MnNiAs [Pnma], (210) surface, slab: large / DFT (r2SCAN) / Ead of O using r²SCAN: 0.17 eV